DFT (r2SCAN) predicts that MoMnNi₂ (I4/mmm, tetragonal) (remark: metallic, and in good metals electrons carry most of the heat) has a bulk over shear modulus of 2.11, a longitudinal sound speed of 5.87 km/s, a transverse sound speed of 3.16 km/s, a mean sound speed of 3.53 km/s, a Debye temperature of 456 K and a minimum lattice thermal conductivity of 1.3 W/(m K).
r2SCAN+rVV10 predicts that BiInS₂ (R3̄m, rhombohedral) has a bulk over shear modulus of 1.84, a longitudinal sound speed of 3.39 km/s, a transverse sound speed of 1.90 km/s, a mean sound speed of 2.12 km/s, a Debye temperature of 214 K and a minimum lattice thermal conductivity of 0.46 W/(m K).